Calculated properties

With HSE06, we obtain for the Al–vacancy complex (Al_Ga–V_In) in IGZO (InGaZnO4) [P2/m] (ordered alloy) (remark: Al_Ga–v_In can rearrange into a lower defect) a binding energy (Al_Ga⁰ + V_In³⁻ -> (Al_Ga-V_In)³⁻, energy cost of separating the pair) of -0.02 eV.
With r2SCAN, we obtain for ErCo3Si2 [Imma] an Im ε_inter at ħω = 3 eV of 11 and an Im ε_inter at ħω = 5 eV of 9.2.
With r²SCAN + SOC, we obtain for CaGa2As2 [R-3m] (remark: The undoped crystal's own electrons and holes change the coefficient by 10 μV/K or more up to 10¹⁹ per cm³ at 600 K and up to 10¹⁹ at 900 K, and the second set's often at heavier doping and lower temperature too. Those values hang on the gap, and on giving electrons and holes the same relaxation time. r2SCAN usually makes a gap too narrow. HSE06 gives these bands a gap of 0.38 eV) an electrical conductivity per relaxation time σ/τ of the undoped material at 600 K of 0.68 ×10¹⁸ per Ω m s and an electrical conductivity per relaxation time σ/τ of the undoped material at 900 K of 2.1 ×10¹⁸ per Ω m s.
With r²SCAN+rVV10, we obtain for chromium thiophosphate (CrPS4) [C2/m] a stiffness coefficient c11 of 125 GPa, a stiffness coefficient c12 of 35.2 GPa, a stiffness coefficient c13 of 12.7 GPa, a stiffness coefficient c22 of 81.9 GPa, a stiffness coefficient c23 of 11.4 GPa and a stiffness coefficient c33 of 29.7 GPa.
With r2SCAN, we obtain for IrPdIn2 [P4/mmm] an average net Bader charge per Ir atom of -0.95 e, an average net Bader charge per Pd atom of -0.56 e and an average net Bader charge per In atom of 0.75 e.
Calculations on YFe2Ge2 [I4/mmm] with r2SCAN yield a ⟨V_Bader⟩(Y) of 15.2 Å³, a ⟨V_Bader⟩(Fe) of 13.8 Å³ and a ⟨V_Bader⟩(Ge) of 20.4 Å³.
Calculations on Ni3CoF8 [C222] with r²SCAN+U yield a root-mean-square displacement of fluorine atoms along a at 298 K of 0.107 Å, a square root of the b-axis mean-square displacement of F at 298 K of 0.101 Å and a square root of the c-axis mean-square displacement (MSD) of F at 298 K of 0.103 Å.
Calculations on a Mg atom occupying an Y lattice site (Mg_Y) in La3YO6 [R-3] (position 3a, x/a = 0, y/b = 0, z/c = 0) with r²SCAN with HSE06 band edges yield a (−/0) level relative to the valence band maximum of 1.07 eV and a (−/0) level's depth below the conduction band minimum of 4.32 eV.
Calculations on Ag2RhF5 [Cmcm] with HSE06 yield a calculated min. direct gap of 2.68 eV and a bandgap calculated with spin–orbit coupling (SOC) of 2.54 eV.
Calculations on Cd2NiO3 [P-3m1] (up-up-down-down antiferromagnetic order) with HSE06 yield a largest single-site spin moment (m_max) of 1.711 Bohr magnetons.
With r²SCAN with HSE06 band edges, we obtain for an Y-site vacancy (V_Y) in Y3IrO6 [R-3] (remark: further charges may be stable) an emission bandwidth at 300 K for electron capture by a center of charge -2 of 0.49 eV.
Calculations on Mg2Si2As3P [C2] with r²SCAN + SOC yield a thermoelectric power of the undoped crystal at 900 K with density-of-states scattering of -712 μV K⁻¹.
With r²SCAN + SOC, we obtain for beta-silver orthovanadate (remark: The undoped crystal's own electrons and holes change the coefficient by 10 μV/K or more up to 10¹⁸ per cm³ at 600 K and up to 10¹⁹ at 900 K, and the second set's often at heavier doping and lower temperature too. Those values, of which some even have their sign reversed, hang on the gap, and on giving electrons and holes the same relaxation time. r2SCAN usually makes a gap too narrow. HSE06 gives these bands a gap of 1.98 eV) a 600 K thermoelectric power (TEP) without doping of -410 μV K⁻¹ and a 900 K thermoelectric power (TEP) without doping of -335 μV K⁻¹.
Calculations on Y3RuAl3Sn2 [P-62m] with r2SCAN yield a shear modulus G of 56.0 GPa, a Young's modulus (Y) of 137 GPa, a lateral contraction ratio ν of 0.22, a crystal density of 5.77 g cm⁻³, a bulk modulus of elasticity of 81.2 GPa and a universal anisotropy index A^U of 0.50.
With HSE06 + SOC, we obtain for mobile electrons in YRhTe [F-43m] a highest power factor normalised by the relaxation time at 300 K of 17 ×10¹⁰ W/(m K² s), a highest power factor normalised by the relaxation time at 600 K of 44 ×10¹⁰ W/(m K² s) and a highest power factor normalised by the relaxation time at 900 K of 78 ×10¹⁰ W/(m K² s).
Calculations on SrCu9Ge4 [I4/mcm] with r2SCAN yield a Fermi-level DOS projected onto Sr 4d orbitals (per eV per Sr atom) of 0.29, a Fermi-level DOS projected onto Cu 3d orbitals (per eV per Cu atom) of 0.061, a Fermi-level DOS projected onto Ge 4s orbitals (per eV per Ge atom) of 0.028 and a Fermi-level DOS projected onto Ge 4p orbitals (per eV per Ge atom) of 0.23.
Calculations on benitoite-type BaTiSi3O9 with revPBE yield a polycrystalline shear modulus G of 54.5 GPa, a Young's modulus (isotropic average) of 139 GPa, an aggregate Poisson's ratio of 0.271, an elastic modulus C11 of 168 GPa, an elastic modulus C12 of 55.9 GPa and an elastic modulus C13 of 67.4 GPa.
Calculations on a Co atom occupying a Ni lattice site (Co_Ni) in SrNiGe3 [I4mm] (1 out of 5) with r2SCAN yield a substitution energy of 0.52 eV.
Calculations on Na2MoF6 [P-31m] ((10-10) biaxial strain, ε = -0.75%) with r2SCAN yield a magnetization M of 0.22 μB per atom.
With r2SCAN, we obtain for AgZnIrF6 [P-31c] (for T = 300 K) an a-axis lattice thermal conductivity of a single 100 nm grain of 1.7 W m-1 K-1, a lattice contribution to the thermal conductivity along b within one grain of size 100 nm of 1.7 W m-1 K-1 and a lattice contribution to the thermal conductivity along c within one grain of size 100 nm of 0.75 W m-1 K-1.
Calculations on SrIr2Ge2 [I4/mmm] with r2SCAN yield a Drude plasma frequency in the a direction of 3.4 eV and a c-axis plasma frequency of 5.0 eV.
Calculations on MnSb2F12 [P-1] with r²SCAN+U+rVV10 yield a vibrational contribution to the free energy at 50 K of 56 meV/atom, a vibrational contribution to the free energy at 100 K of 53 meV/atom, a vibrational contribution to the free energy at 200 K of 40 meV/atom, a vibrational contribution to the free energy at 298 K of 18 meV/atom, a vibrational contribution to the free energy at 600 K of -87 meV/atom and a vibrational contribution to the free energy at 1000 K of -282 meV/atom.
Calculations on a C atom occupying an O lattice site (C_O) in barium dititanate (BaTi2O5) [Pnma] (Wyck. 4c, x/a = 0.33, y/b = 0.25, z/c = 0.07) with HSE06 (remark: further charges may be stable) yield a (2−/−) level relative to the valence band maximum of 3.21 eV and a (2−/−) level's depth below the conduction band minimum of 1.32 eV.
Calculations on MnAl2Te4 [I-4] with r²SCAN+rVV10 yield a shear modulus G of 17.7 GPa, a Young's modulus (Y) of 45.0 GPa, a lateral contraction ratio ν of 0.27, a crystal density of 4.67 g cm⁻³, a bulk modulus of elasticity of 33.0 GPa and a universal anisotropy index A^U of 0.93.
With r²SCAN + SOC, we obtain for lapieite (CuNiSbS3) (remark: The undoped crystal's own electrons and holes change the coefficient by 10 μV/K or more up to 10¹⁹ per cm³ at 600 K and up to 10²⁰ at 900 K, and the second set's often at heavier doping and lower temperature too. Those values hang on the gap, and on giving electrons and holes the same relaxation time. r2SCAN usually makes a gap too narrow) a 300 K thermoelectric power (TEP) without doping of -83 μV K⁻¹.
Calculations on nickel fluorosilicate (NiSiF6) [R-3] with HSE06 yield a calculated E_gap of 6.39 eV.
With PBEsol, we obtain for VCrTi2Ta2C6 [C2] (remark: doubtful: it relaxed to a cell whose proportions differ from the given one's by over 8%) an electronic DOS in a window of about ±0.4 eV centered on the Fermi energy of 0.453 states/eV per atom, a spin polarization P close to the Fermi level of 9.18 %, a maximum zone-centre phonon frequency ω_max of the modelled cell of 783.2 cm⁻¹, a largest single-site spin moment (m_max) of 1.065 Bohr magnetons and an alloy formation enthalpy from the Imm2 parent compounds VTiTaC3 and CrTiTaC3 of 0.773 meV/atom.
Calculations on Cs3Bi2ScS6 [C2/m] with r²SCAN shifted to the HSE06 gap + SOC yield a n(589 nm, E ⊥ ab) of 2.77, a refractive index at 589 nm for light polarized along a of 3.35 and a real part of the refractive index for E ∥ b at 589 nm of 3.35.
With r2SCAN, we obtain for PdAgAu6 [P4/mmm] a stiffness coefficient c11 of 197 GPa, a stiffness coefficient c12 of 119 GPa, a stiffness coefficient c13 of 139 GPa, a stiffness coefficient c33 of 171 GPa, a stiffness coefficient c44 of 35.7 GPa and a stiffness coefficient c66 of 14.7 GPa.
With r²SCAN+rVV10, we obtain for cubic Na(110)/tetragonal CuInTe2(110) a smallest cross-interface atomic separation of 2.99 Å and an interfacial dipole of -1.35 eV.
With r²SCAN+rVV10, we obtain for Tl2B2Se7 [C2/c] a B/G of 2.73, a speed of longitudinal sound waves of 2.50 km s⁻¹, a speed of sound (transverse waves) of 1.24 km s⁻¹, a mean sound velocity vm of 1.39 km s⁻¹, a θD of 141 K and a minimal lattice thermal conductivity (k_min) of 0.32 W m-1 K-1.
With SCAN+rVV10, we obtain for the (11-20) MgAs2O6 surface [P-31m] (t_film = 4.8 Å) a calculated smallest direct gap of 2.621 eV.